| Crystal | Space group | System | Functional | Remark | Result |
|---|---|---|---|---|---|
| Re$_2$U | #63 | - | r²SCAN | - | shear modulus 29.7 GPa; Young's modulus 84.8 GPa; Poisson ratio 0.43; density 18.6 g/cm³; hydrostatic bulk modulus 184 GPa; universal anisotropy index 2.5 |
| C7H7CoNO6 | C2/c | - | r2SCAN+rVV10 | - | rms displacement at 298 K (N, a) 0.097 Å; rms displacement at 298 K (N, b) 0.086 Å; rms displacement at 298 K (N, c) 0.156 Å; rms displacement at 298 K (H, a) 0.173 Å; rms displacement at 298 K (H, b) 0.149 Å; rms displacement at 298 K (H, c) 0.214 Å |
| Fm-3m TbAs(100) on Fd-3m ZnGa2O4(100) | - | - | r2SCAN+rVV10 with HSE06 band edges | this method failed a lab check: a barrier's change between two metals on one substrate; 4f levels left out | electron barrier 0.789 eV; hole barrier 3.63 eV |
| Pb3ZnSSe3 | Cm | - | GGA-PBEsol | - | calculated smallest direct gap 0.768 eV |
| UPb$_2$F$_8$ | #139 | - | r2SCAN+U | - | calculated least direct gap 1.72 eV; calculated band gap with spin-orbit coupling 1.56 eV |
| Zn$_2$MgP$_2$ | #164 | hole carriers | HSE06 with spin–orbit coupling | - | highest power factor over relaxation time (300 K) 13 ×10¹⁰ W/(m K² s); highest power factor over relaxation time (600 K) 31 ×10¹⁰ W/(m K² s); highest power factor over relaxation time (900 K) 55 ×10¹⁰ W/(m K² s) |
| Mg$_3$Y$_2$ | #139 | - | r²SCAN | - | formation energy -0.08 eV per atom |
| Sn$_2$Ti$_8$C$_3$N$_3$ | #164 | - | r²SCAN | - | states at the Fermi level per eV per atom of its element (Ti 3d) 0.58; states at the Fermi level per eV per atom of its element (Sn 5s) 0.026; states at the Fermi level per eV per atom of its element (Sn 5p) 0.14; states at the Fermi level per eV per atom of its element (C 2p) 0.048; states at the Fermi level per eV per atom of its element (N 2p) 0.085 |
| Tb2Pd2In | P4/mbm | - | r²SCAN | - | elastic constant (C11) 130 GPa; elastic constant (C12) 76.7 GPa; elastic constant (C13) 75.5 GPa; elastic constant (C33) 124 GPa; elastic constant (C44) 44.4 GPa; elastic constant (C66) 41.4 GPa |
| Ca$_3$SiO$_4$I$_2$ | #2 | - | r2SCAN+rVV10 | - | volume 20.0 Å³ per atom |
| amorphous InGaZnO (atomic ratio In:Ga:Zn:O = 14.3:14.3:14.3:57.1) | - | - | r2SCAN+rVV10 | a learned potential made the glass | mean Born charge (Ga) 2.91 e; mean Born charge (In) 3.24 e; mean Born charge (O) -2.06 e; mean Born charge (Zn) 2.13 e |
| RhBaB | #129 | - | r2SCAN+rVV10 | - | exfoliation energy 44.7 meV/Å²; exfoliation energy 114 meV/atom; layer work function 2.79 eV; layer thickness between outermost nuclei 5.39 Å; layer strain when freed -0.2 % |
| AuNbTiZr | #35 | - | OFR2 | - | calculated band gap 0.00 eV |
| AuAsS | #29 | - | perturbation theory (r2SCAN) | - | electronic permittivity, as AMSET was given it 13.8 |
| ZrCuNaS$_3$ | #63 | - | r2SCAN with spin–orbit coupling | The undoped crystal's own electrons and holes change the coefficient by 10 μV/K or more up to 10¹⁸ per cm³ at 600 K and up to 10¹⁹ at 900 K, and the second set's often at heavier doping and lower temperature too. Those values hang on the gap, and on giving electrons and holes the same relaxation time. r2SCAN usually makes a gap too narrow. HSE06 gives these bands a gap of 1.40 eV | undoped Seebeck coefficient with scattering by density of states (600 K) 295 μV/K; undoped Seebeck coefficient with scattering by density of states (900 K) 193 μV/K |
| Pd$_4$RhTi$_5$ | #123 | point defect Hf$_\text{Ti}$ (site 3 of 3), 1 in 20 | PET-OMat-S (machine-learned potential) | - | substitution energy 0.00 eV |
| Hf$_2$La$_2$O$_5$Te$_2$ | #139 | at 300 K | r2SCAN+rVV10 | - | lattice thermal conductivity 7.2 W/(m K); isotopically pure lattice thermal conductivity 7.3 W/(m K); lattice thermal conductivity in 100 nm grains 4.6 W/(m K); lattice thermal diffusivity 4.1 mm²/s; isochoric heat capacity 1.75 MJ/(m³ K); heat capacity weighted anharmonic linewidth percent of frequency 1.6 |
| Ru6Ga5Al | Cmmm | - | r²SCAN | - | states at the Fermi level 0.86 per eV per atom |
| Cu$_5$S$_4$ | #121 | - | r²SCAN | - | volume 16.4 Å³ per atom |
| Ca$_2$BaSeO$_6$ | #148 | +2% biaxial strain in the (0001) plane, other dimensions held | HLE16 | - | mean electronic relative permittivity 3.303; long-wavelength refractive index (mean over directions) 1.817; birefringence (extraordinary less ordinary index) 0.011 |
| Al$_2$GaFe$_5$ | #139 | - | r²SCAN | - | formation energy -0.11 eV per atom |
| CaSnO3 | Pnma | Ca on Sn's site, in the growth that favours it most | r2SCAN with HSE06 band edges | further charges may be stable | formation energy with Fermi level at valence band top (charge +2) 3.04 eV; formation energy with Fermi level at valence band top (charge +1) 3.81 eV; formation energy with Fermi level at valence band top (charge 0) 4.98 eV; formation energy with Fermi level at valence band top (charge -1) 5.32 eV; formation energy with Fermi level at valence band top (charge -2) 7.04 eV |
| ordered Mg$_{0.5}$Hg$_{0.25}$Cd$_{0.25}$Se | #121 | point defect V$_\text{Mg}$, in the growth that favours it most | r2SCAN+rVV10 with HSE06 band edges | further charges may be stable | formation energy with Fermi level in mid gap 1.75 eV |
| Rh$_4$Mo$_5$Mg$_3$ | #123 | - | r²SCAN | - | bulk modulus 177 GPa |
| Pt2Pd3Zn2 | C2/m | (100) surface, 8.7 Å film | r²SCAN | - | mean distance to the nearest neighbour 2.614 Å; distance between the film's outermost nuclei 7.880 Å; shortest distance between two atoms 2.596 Å |
| SrCAs$_2$ | #166 | - | r²SCAN | without LO-TO splitting | highest zone-center phonon frequency 1152 cm⁻¹ |
| La$_4$Te$_2$Se$_2$H$_3$F | #8 | - | LDA | - | hole mass (harmonic mean over directions) 2.865 m_e |
| Al$_5$FeY$_3$ | #189 | - | PBEsol+DMFT | not the ground state | largest lasting moment of a d shell in the paramagnet 1.411 μB; largest instantaneous moment of a d shell 2.086 μB; mass enhancement of the quasiparticles 2.091 |
| Cu$_2$AgIr | #123 | at 10 GPa | HISS | - | lowest optical phonon at the zone centre (negative if imaginary) 97.10 cm⁻¹ |
| FeCo (110) (Pm$\bar{3}$m) on LaMg (110) (Pm$\bar{3}$m) | - | - | r2SCAN+rVV10 | - | work of separation 2.99 J/m²; shortest distance across 2.61 Å; contact potential 1.66 eV |
| Al$_6$CuTi$_7$ | #10 | point defect Mo$_\text{Ti}$ (site 2 of 4), 1 in 14 | r2SCAN+SOC | doubtful: it includes the strain energy of another functional's geometry | substitution energy 0.34 eV |
| ordered ScTa$_{0.5}$Nb$_{0.5}$C$_2$ | #10 | - | r²SCAN | - | elastic constant (C46) 14.2 GPa |